Simulation summary

Within PBEsol+DMFT, Nb4ZnSnC2 (space group P-6m2) is found to have a largest lasting moment of a d shell in the paramagnet of 0.049 μB, a largest instantaneous moment of a d shell of 1.713 μB and a mass enhancement of the quasiparticles of 1.081. RuRh8 (space group I4/mmm) was studied in r2SCAN, where its mean interband ε2 from 800 to 2500 nm equals 88. Within r2SCAN+rVV10, C5H9N2O4P (space group P21) is found to have an energy above hull of 138 meV/atom, a cohesive energy of 4.70 eV/atom and a density of 1.64 g/cm³. Within HSE06, ScSiSe3 (space group R-3) is found to have a calculated layer band gap of 2.18 eV. Within r2SCAN+U, HfV2F8 (space group C2/m) is found to have a volume of 13 Å³/atom. BaCdF4 (space group Cmc21) was studied in DD-PBE0+SOC, where its calculated smallest direct gap equals 9.031 eV. Within r2SCAN, against HSE06's band edges, Pt on Ti's site in BaSr3Ti4O12 (space group I4mm) is found to have a defect's donor level, below the conduction-band bottom of 2.54 eV, a defect's acceptor level, above the valence-band top of 3.22 eV, a defect's deepest level, from the nearer band edge of 0.80 eV, a peak of the defect's emission of 1.93 eV and a defect's classical barrier to capture of 1.51 eV. Within r2SCAN, sillenite Bi12GeO20 is found to have a formation energy of -1.4 eV/atom.